When Gd6UO12 (space group R-3) is calculated with PBEsol+U, the net magnetic moment is 2.21 μB per atom.
We ran r2SCAN+rVV10 on Ba2OI2 (space group Ibam) and found that its volume is 35.4 Å³ per atom.
We ran MACE-MPA-0 (machine-learned potential) on MgCdZn2Te4 (space group R3m) and found that its shear modulus (Hill average) is 15.58 GPa, its Young's modulus (Hill average) is 41.29 GPa, its elastic constant C11 is 62.07 GPa, its elastic constant C12 is 30.49 GPa, its elastic constant C13 is 23.84 GPa and its elastic constant C33 is 73.37 GPa.
We ran r2SCAN with HSE06 band edges on Cl on the O site in ordered Ga0.25Al1.75O3 (space group R-3) (frac. coords [0.0, 0.16, 0.25], Wyckoff symbol 18f) and found that its emission width at 300 K (hole capture at charge 0) is 0.88 eV.
We ran r2SCAN+rVV10 on VSe4Br (space group C2/c) and found that its nearest neighbours (Se–Se) is 2.39 Å, its nearest neighbours (V–Se) is 2.53 Å and its nearest neighbours (Se–Br) is 2.91 Å.
We ran r2SCAN+rVV10 on Sn2O3 (tin sesquioxide) (space group P21/c) (temperature: 300, grain: 20) and found that its lattice thermal conductivity along c at 300 K by the Boltzmann equation in r2SCAN is 13.70 W/(m K).
When Mg6ZnIn (space group P-6m2) is calculated with r2SCAN meta-GGA, the colour CIELAB (L*) is 94, the colour CIELAB (a*) is 0.00, the colour CIELAB (b*) is -1 and the colour CIELAB (C*) is 1.
We ran r2SCAN + SOC on RuBi4Cl2 (space group I4/m) and found that its valence spin splitting is 0.00 meV, its valence spin splitting coefficient α is 0.00 eV Å, its conduction spin splitting is 0.00 meV and its conduction spin splitting coefficient α is 0.00 eV Å.
When vanadium on the Li site in LiInMo3O8 (space group P3m1) (under the most favorable growth conditions for the defect) is calculated with r2SCAN with HSE06 band edges (remark: further charges may be stable), the formation energy with Fermi level at valence band top (charge +2) is -1.91 eV and the formation energy with Fermi level at valence band top (charge +1) is -0.69 eV.
We ran r2SCAN+rVV10 on Sr2ZnSbP (space group Cmc21) (at 600 K) and found that its frequency below which heat is carried (50%) is 42 cm-1 and its frequency below which heat is carried (90%) is 108 cm-1.
When BiCmBr6 (space group C2) is calculated with r2SCAN+rVV10, the hole density of states mass is 3.7 m_e, the effective density of valence states at 300 K is 1.8e+20 per cm³, the distance to the next valence band of its spin is 0.03 eV and the distance to the valence top of the other spin is 0.10 eV.
When ScZrPdPt (space group F-43m) is calculated with r2SCAN meta-GGA (remark: metallic, and in good metals electrons carry most of the heat), the bulk over shear modulus is 5.06, the longitudinal sound speed is 4.23 km/s, the transverse sound speed is 1.67 km/s, the mean sound speed is 1.90 km/s, the Debye temperature is 215 K and the minimum lattice thermal conductivity is 0.61 W/(m K).